First-principles data

Within vdW-DF3-opt2, PtS6Cl2 (space group P2_1/c) is found to have an energy of formation of -0.20 eV/atom.